Computed values

VZn₃ (Pm3̄m) was studied in MACE-MPA-0 (machine-learned potential), where its cell volume V equals 56.19 Å³ and its number of formula units Z equals 1.
Within r2SCAN, Ba₂CuInS₄ (C222) is found to have a cell volume V (16 atoms) of 393.8 Å³.
PrAg₂Ge₂ (I4/mmm) was studied in r2SCAN, where its cell volume V (10 atoms) equals 205.1 Å³.
Zn₂Ge₂As₃P (C2) was studied in r2SCAN, where its cell volume V equals 349.5 Å³ and its number of formula units Z equals 2.
Sr₃CoN₃ (Cmcm) was studied in N12, where its cell volume V (28 atoms) equals 485.0 Å³ and its volume per atom equals 17.32 Å³.
Within optB88-vdW, Sc₂S₂Se (Immm) is found to have a cell volume V of 226.4 Å³ and a number of atoms in the cell of 10.
Ca₄ZrTi₃Si₄O₂₀ (P1̄) was studied in r2SCAN, where its cell volume V (32 atoms) equals 377.9 Å³.
LiSn₂P₂ (R3̄m) was studied in r2SCAN, where its cell volume V (hexagonal axes) equals 331.8 Å³, its number of atoms in the cell equals 15 and its volume per atom equals 22.12 Å³.